Computed values

[r²SCAN, intrinsic part, bands filled at 300 K] Hg₃Li (P6₃/mmc, no. 194): unconventional spin Hall conductivity (r²SCAN, spin polarisation along the spin flow) = 55 ħ/e S/cm, r2SCAN SHC = 387 ħ/e S/cm